Simulation summary

Mg6NaZn6 (P6/mmm) by r2SCAN meta-GGA → conventional cell volume 240.1 Å³, number of atoms in the cell 13, volume per atom 18.47 Å³
HfNi2Si2 (I4/mmm) by PET-MAD-S 1.6 (machine-learned potential) → unit cell volume (10 atoms) 132.8 Å³, volume per atom 13.28 Å³